First-principles data

| Crystal | Space group | Theory | Result |
|---|---|---|---|
| Hg<sub>4</sub>ZnTe<sub>5</sub> | Imm2 | Stillinger-Weber (force field) | unit cell volume 651.1 Å³; number of formula units Z 2; volume per atom 32.55 Å³ |
| NbReS<sub>2</sub>Se<sub>2</sub> | P3m1 | PBE+D3(BJ) | unit cell volume 113.6 Å³; number of formula units Z 1 |
| InAl6P6Sb | R3m | DFT (PBEsol) | volume of the unit cell (hexagonal axes) 934.5 Å³; number of atoms in the cell 42 |
| La3SnC2 | I4/mmm | DFT (r2SCAN) | unit-cell volume 298.6 Å³; number of atoms in the cell 12 |
| IrNi<sub>3</sub>Ge<sub>2</sub>Si<sub>2</sub> | Pm | PET-OMat-S (machine-learned potential) | unit-cell volume 217.2 Å³; number of formula units Z 2 |
| ordered Si<sub>0.5</sub>Ge<sub>0.5</sub> | Amm2 | DFT (r2SCAN) | cell volume V (16 atoms) 341.8 Å³; volume per atom 21.36 Å³ |
| Rh<sub>2</sub>CoPb | I4/mmm | vdW-DF2 | conventional cell volume 137.9 Å³; number of atoms in the cell 8 |
| BiSb<sub>3</sub>S<sub>6</sub> | R3m | SevenNet-l3i5+D3(BJ) (machine-learned potential) | unit cell volume (hexagonal axes) 705.2 Å³; number of formula units Z 3 |